First-principles data

r2SCAN+U predicts that SrScPuO6 in P-31c has a magnetic moment of 0.11 μB per atom.

BEEF-vdW gives Ir2CoZn in R3m a magnetic moment of 0.57 μB per atom.

r2SCAN predicts that MgMnO3 ilmenite has a magnetic moment of 0.00 μB per atom.

r2SCAN+rVV10 gives Nb2MoSe4S2 in R3m a magnetic moment of 0.00 μB per atom.

r2SCAN+U gives Li3V5O10 in P-1 a magnetic moment of 0.00 μB per atom.

r2SCAN predicts that TiIrGe in Pnma has a magnetic moment of 0.00 μB per atom.

vdW-DF gives NbCo4Ag in F-43m a magnetic moment of 0.67 μB per atom.

HSEsol predicts that ordered ZnBeTe1.9375S0.0625 in Imm2 has a magnetic moment of 0.00 μB per atom.

r2SCAN+rVV10 predicts that PdIBr4 in P-1 has a magnetic moment of 0.00 μB per atom.

v2-sregTM predicts that Mn2AgSnTe4 in I-42m (on the lattice of Mn2AgSnSe4) has a magnetic moment of 0.00 μB per atom.

r2SCAN+U gives CrPO4 in Imma a magnetic moment of 0.00 μB per atom.

r2SCAN+rVV10 predicts that V2MoSe6 in P-6m2 (-1% uniaxial strain along [11-20]) has a magnetic moment of 0.22 μB per atom.

r2SCAN predicts that CoIr2 in C2/m has a magnetic moment of 0.00 μB per atom.

r2SCAN gives Ta3Mn8Mg in P3m1 (on the lattice of Ta3Mn8Zn) a magnetic moment of 0.56 μB per atom.

r2SCAN gives LaNi2Ge2 in I4/mmm a magnetic moment of 0.00 μB per atom.

r2SCAN predicts that LaRhPdSnSb in P4/nmm has a magnetic moment of 0.08 μB per atom.